Simulation summary

[HSE06 + SOC] AgBaS₃Y [Cmcm, No. 63], electron transport: Seebeck coefficient S at T = 300 K and doping concentration 1e+18 cm⁻³ = -451 uV/K, Seebeck coefficient S at T = 300 K and doping concentration 1e+19 cm⁻³ = -257 uV/K, Seebeck coefficient S at T = 300 K and doping concentration 1e+20 cm⁻³ = -96 uV/K, Seebeck coefficient S at T = 300 K and doping concentration 1e+21 cm⁻³ = -25 uV/K
[HSE06 + SOC] SrSnF4 [P4/nmm], electrons: Seebeck coefficient S at T = 300 K and doping concentration 1e+18 cm⁻³ = -573 uV/K, Seebeck coefficient S at T = 300 K and doping concentration 1e+19 cm⁻³ = -375 uV/K, Seebeck coefficient S at T = 300 K and doping concentration 1e+20 cm⁻³ = -178 uV/K, Seebeck coefficient S at T = 300 K and doping concentration 1e+21 cm⁻³ = -29 uV/K
[r2SCAN + SOC] CaCrMg₂N₄ [Pmn2₁, No. 31], electron transport: Seebeck coefficient S at T = 300 K and doping concentration 1e+18 cm⁻³ = -725 uV/K, Seebeck coefficient S at T = 300 K and doping concentration 1e+19 cm⁻³ = -526 uV/K, Seebeck coefficient S at T = 300 K and doping concentration 1e+20 cm⁻³ = -328 uV/K, Seebeck coefficient S at T = 300 K and doping concentration 1e+21 cm⁻³ = -137 uV/K
[r2SCAN + SOC] BaCuLaS₂Se [Cmcm, No. 63], electron transport: Seebeck coefficient S at T = 300 K and doping concentration 1e+18 cm⁻³ = -460 uV/K, Seebeck coefficient S at T = 300 K and doping concentration 1e+19 cm⁻³ = -265 uV/K, Seebeck coefficient S at T = 300 K and doping concentration 1e+20 cm⁻³ = -100 uV/K, Seebeck coefficient S at T = 300 K and doping concentration 1e+21 cm⁻³ = -23 uV/K
[r2SCAN + SOC] copper cadmium germanium selenide [Pc, No. 7], p-type transport (remark: The undoped crystal's own electrons and holes change the coefficient by 10 μV/K or more up to 10¹⁸ per cm³ at 300 K, up to 10¹⁹ at 600 K and up to 10²⁰ at 900 K, and the second set's often at heavier doping and lower temperature too. Those values, of which some even have their sign reversed, hang on the gap, and on giving electrons and holes the same relaxation time. r2SCAN usually makes a gap too narrow. HSE06 gives these bands a gap of 0.85 eV): Seebeck coefficient S at T = 300 K and doping concentration 1e+18 cm⁻³ = 370 uV/K, Seebeck coefficient S at T = 300 K and doping concentration 1e+19 cm⁻³ = 284 uV/K, Seebeck coefficient S at T = 300 K and doping concentration 1e+20 cm⁻³ = 144 uV/K, Seebeck coefficient S at T = 300 K and doping concentration 1e+21 cm⁻³ = 57 uV/K
[r2SCAN + SOC] Hf7ZrO16 [P-1], electrons: Seebeck coefficient S at T = 300 K and doping concentration 1e+18 cm⁻³ = -590 uV/K, Seebeck coefficient S at T = 300 K and doping concentration 1e+19 cm⁻³ = -393 uV/K, Seebeck coefficient S at T = 300 K and doping concentration 1e+20 cm⁻³ = -205 uV/K, Seebeck coefficient S at T = 300 K and doping concentration 1e+21 cm⁻³ = -55 uV/K
[r2SCAN + SOC] CuGa2AsS2 [I-4m2], electrons (remark: The undoped crystal's own electrons and holes change the coefficient by 10 μV/K or more up to 10¹⁸ per cm³ at 600 K and up to 10¹⁹ at 900 K, and the second set's often at heavier doping and lower temperature too. Those values hang on the gap, and on giving electrons and holes the same relaxation time. r2SCAN usually makes a gap too narrow. HSE06 gives these bands a gap of 1.14 eV): Seebeck coefficient S at T = 300 K and doping concentration 1e+18 cm⁻³ = -226 uV/K, Seebeck coefficient S at T = 300 K and doping concentration 1e+19 cm⁻³ = -84 uV/K, Seebeck coefficient S at T = 300 K and doping concentration 1e+20 cm⁻³ = -29 uV/K
[HSE06 + SOC] B₂CaRh₂ [Fddd, No. 70], p-type transport: Seebeck coefficient S at T = 300 K and doping concentration 1e+18 cm⁻³ = 3 uV/K, Seebeck coefficient S at T = 300 K and doping concentration 1e+19 cm⁻³ = 3 uV/K, Seebeck coefficient S at T = 300 K and doping concentration 1e+20 cm⁻³ = 3 uV/K, Seebeck coefficient S at T = 300 K and doping concentration 1e+21 cm⁻³ = 9 uV/K
[r2SCAN + SOC] half-Heusler magnesium silver antimonide, electron transport (remark: The undoped crystal's own electrons and holes change the coefficient by 10 μV/K or more up to 10²¹ per cm³ at 300 K, up to 10²¹ at 600 K and up to 10²¹ at 900 K, and the second set's often at heavier doping and lower temperature too. Those values hang on the overlap, and on giving electrons and holes the same relaxation time. r2SCAN can close a real gap. HSE06 gives these bands no gap): Seebeck coefficient S at T = 300 K and doping concentration 1e+18 cm⁻³ = 0 uV/K, Seebeck coefficient S at T = 300 K and doping concentration 1e+19 cm⁻³ = 0 uV/K, Seebeck coefficient S at T = 300 K and doping concentration 1e+20 cm⁻³ = -1 uV/K, Seebeck coefficient S at T = 300 K and doping concentration 1e+21 cm⁻³ = -8 uV/K
[HSE06 + SOC] Bi₃O₅ [P1̄, No. 2], p-type transport: Seebeck coefficient S at T = 300 K and doping concentration 1e+18 cm⁻³ = 654 uV/K, Seebeck coefficient S at T = 300 K and doping concentration 1e+19 cm⁻³ = 456 uV/K, Seebeck coefficient S at T = 300 K and doping concentration 1e+20 cm⁻³ = 262 uV/K, Seebeck coefficient S at T = 300 K and doping concentration 1e+21 cm⁻³ = 91 uV/K
[r2SCAN + SOC] h-MgO [P63/mmc], electrons: Seebeck coefficient S at T = 300 K and doping concentration 1e+18 cm⁻³ = -368 uV/K, Seebeck coefficient S at T = 300 K and doping concentration 1e+19 cm⁻³ = -181 uV/K, Seebeck coefficient S at T = 300 K and doping concentration 1e+20 cm⁻³ = -53 uV/K
[r2SCAN + SOC] K3ScSi2O7 [P63/mmc], electrons: Seebeck coefficient S at T = 300 K and doping concentration 1e+18 cm⁻³ = -433 uV/K, Seebeck coefficient S at T = 300 K and doping concentration 1e+19 cm⁻³ = -239 uV/K, Seebeck coefficient S at T = 300 K and doping concentration 1e+20 cm⁻³ = -88 uV/K, Seebeck coefficient S at T = 300 K and doping concentration 1e+21 cm⁻³ = -21 uV/K